- monoclinic intermetallic Nb2Pd3Pt4 in C2/m: r²SCAN resistivity times mean free path along worst axis 25.0 ×10⁻¹⁶ Ω m²
- V2Ru4GaSi in P42/mmc: r²SCAN net moment 0.09 μB/atom
- hexagonal Gd3WO6(BO3) in P63: r²SCAN log moment slope with log volume 0.02, hydrostatic bulk modulus 134 GPa
- monoclinic strontium vanadium oxide (Sr2V3O9) in Cc: HSE06 sizes of the largest moments within atomic spheres (V) 0.72 μB
- rhombohedral intermetallic Ta3Mo2 in R-3m, neutral Ta vacancy defect (Vac_Ta) (next to 6 Mo and 8 Ta), 35-atom host supercell, Ta-rich regime: r2SCAN+D3(BJ) defect formation energy 5.40 eV
- Ag4SrP2 in R-3m: HISS bulk modulus 71 GPa
- hexagonal thorium ruthenium silicide (ThRu3Si2) in P6/mmm: r²SCAN volume 16.4 Å³/atom
- orthorhombic Mg5SSe4 in Immm, +2.4% [010] uniaxial strain: PBEsol energy relative to the unstrained cell 3.677 meV/atom, uniaxial stress, positive in tension 2.443 GPa
- rhombohedral intermetallic TaMo4 in R-3m: EAM (force field) (remark: without LO-TO splitting) top optical phonon 254 cm-1
- LaRh2Pt in R-3m: r²SCAN unscreened plasma energy of free electrons 3.14 eV, least unscreened plasma energy over polarisations 2.98 eV, lowest plasmon 10.18 eV, plasmonic quality −ε1/ε2 at 633 nm 0.27, sunlight absorbed by an opaque piece 36 %, daylight through a 10 nm film 18 %
- cubic SiGe(110)/cubic AlAs(110) heterointerface: HSE06 (remark: not checked against measurements) valence offset (film less substrate) 0.88 eV, conduction offset (film less substrate) -0.07 eV
- Ca3La2PuN6 in C2/m: r²SCAN energy above hull 40 meV/atom, cohesive energy 5.16 eV/atom, density 6.23 g/cm³, formation energy with spin-orbit coupling -1.351 eV/atom
- tetragonal thulium nickel silicide (TmNi10Si2) in P4/nmm: r²SCAN resistivity times mean free path along worst axis 16.4 ×10⁻¹⁶ Ω m², spin polarisation of current 24 %
- triclinic chromium titanium oxide (Cr7TiO12) in P1: r2SCAN+U energy above hull 11 meV/atom, density 5.09 g/cm³
- rhombohedral intermetallic V3Nb3Ir2 in R32: OFR2 density of states within about 0.2 eV of the Fermi level 0.659 states/eV per atom
- tetragonal intermetallic Ti5Ru in P4/mmm: r²SCAN volume 16.4 Å³/atom
- langasite-type Sr3Ga3TaSi2O14, temperature: 300 K: r²SCAN frequency below which heat is carried in 100 nm grains (50%) 58 cm-1, frequency below which heat is carried in 100 nm grains (90%) 238 cm-1
- rhombohedral intermetallic MgZn6Ga8 in R-3: r²SCAN states at the Fermi level 0.30 per eV per atom
- tetragonal strontium rhodium oxide (Sr2RhO4) in I41/acd: r²SCAN field gradient Vzz (Sr) 5.76 ×10²¹ V/m², field gradient's asymmetry (Sr) 0.91, quadrupole coupling size (Sr) 42.5 MHz, highest NQR line (Sr) 6.58 MHz, field gradient Vzz (Rh) 4.98 ×10²¹ V/m², field gradient's asymmetry (Rh) 0.02
- orthorhombic Tl3BBr6 in Cmc21: r2SCAN+rVV10 mean Bader basin volume (Tl) 33.4 Å³, mean Bader basin volume (B) 4.5 Å³, mean Bader basin volume (Br) 37.9 Å³
- NbInO2 in R-3m: PBEsol bulk modulus 77 GPa
- monazite-type CaSO4: r²SCAN energy above hull 14 meV/atom, cohesive energy 5.11 eV/atom, density 3.17 g/cm³; vs lab value: CaSO4 (Cmcm): cohesive energy 2887.8 kJ/mol (298 K, standard enthalpy of atomisation); CaSO4 (anhydrite, Cmcm): density 2.93 g/cm³ (pigment, specific gravity)
- monoclinic scandium iron silicide (Sc2Fe3Si4) in P21/c: r²SCAN volume 13.6 Å³/atom
- monoclinic SbAs3Se6 in P21/m, -0.8% [100] uniaxial strain: HSE06+D3 volume 25.3 Å³/atom